First-principles data

According to r2SCAN+rVV10, HgPdCl6 [P-31c] has an energy above hull of 6 meV/atom, a cohesive energy of 2.32 eV/atom, a density of 4.32 g/cm³ and a formation energy with spin-orbit coupling of -0.688 eV/atom. According to DFT (r2SCAN), HfTa4Nb [P-3m1] has a unscreened plasma energy of free electrons of 6.38 eV, a least unscreened plasma energy over polarisations of 6.26 eV, a lowest plasmon of 20.46 eV, a plasmonic quality −ε1/ε2 at 633 nm of 1.2, a sunlight absorbed by an opaque piece of 30 % and a daylight through a 10 nm film of 51 %.